First-principles data

At the r2SCAN level, LaAu$_4$ [I4/mmm] shows a D(E) averaged from about 0.4 eV below to about 0.4 eV above E$_F$ of 0.341 states/eV per atom, a VRH shear modulus G of 16.04 GPa, a polycrystalline Young's modulus (Hill) of 45.78 GPa, a C11 of 146.2 GPa, a C12 of 98.71 GPa and a C13 of 79.79 GPa.

At the r2SCAN level, Nb$_2$RuAu [P4/mmm] shows a bulk modulus B of 227 GPa.

According to r2SCAN with HSE06 band edges, largely disordered PbW on amorphous Al2O3 (remark: a learned potential made the glass; doubtful) has a Schottky barrier to the valence band of 4.368 eV.

According to r2SCAN, InNb$_6$Te$_3$Se$_5$ [P-6] has a ρλ along the worst axis of 333 ×10⁻¹⁶ Ω m².

According to r2SCAN shifted to the HSE06 gap, Ba2Cu(AsO4)2 [C2/m] has a long-wavelength refractive index of 1.68, an ε$_∞$ of 2.81, a RI at 589 nm of 1.70, a birefringence in the long-wavelength limit of 0.056, a refractive-index anisotropy at 589 nm of 0.071 and a V$_d$ of 44.

At the r2SCAN level, NaSbCl₂F₄ [P4₂/m, no. 84] shows a splitting of the top two valence bands of 0.00 eV.

According to r2SCAN+SOC, the (0 1 0) face of Y$_6$BiSe$_5$ [C2/m] (t$_{film}$ = 12.3 Å) has a D(E) averaged from about 0.2 eV below to about 0.2 eV above E$_F$ of 0.430 states/eV per atom.

At the r2SCAN+rVV10 level, Tl$_3$Ce$_3$InS$_8$ [R-3m] shows a calculated band gap E$_g$ of 0.00 eV.

According to r2SCAN, MgHf$_3$Ir$_4$ [R-3m] has a V$_{zz}$ at the Mg nucleus of 0.22 ×10²¹ V/m², an electric field gradient asymmetry η at the magnesium nucleus of 0.00, a modulus of the magnesium nuclear quadrupole coupling e²Qq/h of 1.05 MHz and a maximum magnesium nuclear quadrupole resonance (NQR) frequency of 0.316 MHz.

At the Meep, on r2SCAN level, BaNb$_5$O$_8$ [P4/m] shows a wire grid polarizer contrast ratio at 365 nm of 12.5 dB and an optical transmission through the wire-grid polarizer (WGP) at 365 nm of 70 %.

According to r2SCAN, Zr$_5$CuSn$_3$ [P6$_3$/mcm] has an elastic shear modulus of 70.4 GPa, a Young modulus of 176 GPa, a lateral contraction ratio ν of 0.25, a mass density of 7.65 g/cm³, a bulk modulus under hydrostatic loading of 118 GPa and a universal anisotropy index A^U of 0.05.

At the r2SCAN+rVV10 level, molybdenum disulfide (0001) [P6$_3$/mmc] on a gallium selenide (0001) [P6$_3$/mmc] substrate shows an interfacial work of separation of 0.25 J/m2, a shortest interatomic distance across the interface of 3.54 Å and an interface dipole potential of 0.09 eV.

At the r2SCAN level, SrLaPd$_2$ [P2$_1$/m] shows a reflectivity at 450 nm of 42 %, a reflectivity at 550 nm of 46 %, a reflectivity at 633 nm of 48 % and a reflectivity at 650 nm of 48 %.

At the PBEsol level, NaCuSe [Cmcm] (at a pressure of 8 GPa) (remark: without LO-TO splitting) shows a top zone-centre optical mode of 334 1/cm.

At the r2SCAN level, Ca$_2$ZnWN$_4$ [Pmn2$_1$] shows a ΔE$_f$ of -0.95 eV/atom.

At the r2SCAN level, GdCoSi [P4/nmm] shows a lattice vibrational free energy at 50 K of 40 meV per atom, a lattice vibrational free energy at 100 K of 37 meV per atom, a lattice vibrational free energy at 200 K of 21 meV per atom, a lattice vibrational free energy at 298 K of -5 meV per atom, a lattice vibrational free energy at 600 K of -124 meV per atom and a lattice vibrational free energy at 1000 K of -341 meV per atom.